{"compound": "tetragonal SrZrAu2", "space_group": "P4/mmm, tetragonal", "method": "r2SCAN", "volume of the unit cell (4 atoms) [Å³]": 94.01}
{"compound": "tetragonal lithium indium telluride (LiInTe2)", "space_group": "I4/mcm, tetragonal", "method": "PET-MAD-S 1.6 (machine-learned potential)", "volume of the unit cell [Å³]": 473.9, "number of atoms in the cell": 16, "volume per atom [Å³]": 29.62}
{"compound": "cubic perovskite cesium calcium chloride", "space_group": "Pm-3m, cubic", "method": "SCAN", "volume of the unit cell (5 atoms) [Å³]": 156.2}
{"compound": "L12 Fe3Ga", "space_group": "Pm-3m, cubic", "method": "PET-OMat-S (machine-learned potential)", "volume of the unit cell [Å³]": 48.82, "number of atoms in the cell": 4}
{"compound": "monoclinic Ru5Rh2", "space_group": "C2/m, monoclinic", "method": "PET-OMat-S (machine-learned potential)", "volume of the unit cell (14 atoms) [Å³]": 194.2, "volume per atom [Å³]": 13.87}
{"compound": "Mn3Rh2Al3", "space_group": "P-6m2", "method": "PBE", "volume of the unit cell (Z = 1) [Å³]": 122.3}
{"compound": "BaCa", "space_group": "P-3m1", "method": "r2SCAN-L", "volume of the unit cell [Å³]": 206.8, "number of formula units Z": 2}
{"compound": "tetragonal BaPb4S5", "space_group": "I4/m, tetragonal", "method": "r2SCAN+rVV10", "volume of the unit cell [Å³]": 550.6, "number of atoms in the cell": 20}